DFT results

formula  space group  experiment  theory  remark  energy of formation [eV per atom]
hexagonal Fe3MoLu2  P6_3/mmc, hexagonal  -  r2SCAN  -  0.0
PrH2  Fm-3m  formation enthalpy -47.4 kcal/mol, or -0.685 eV/atom (298 K)  vdW-DF-cx  -  -0.7
hexagonal VAlCe3S7  P6_3, hexagonal  -  r2SCAN  -  -2.0
trigonal CoLa2Ba  P-3m1, trigonal  -  r2SCAN  -  0.0
monoclinic SnCoMn2C  C2/m, monoclinic  -  r2SCAN  -  0.0
tetragonal NiAu6Nb  P4/mmm, tetragonal  -  WC  doubtful: it includes the strain energy of another functional's geometry  0.1
TlHF2  P63/mmc  -  RPA@r2SCAN  -  -1.7
Cu4Ca3Ba2Tl2O12 (Tl-2234)  -  -  r2SCAN  -  -1.8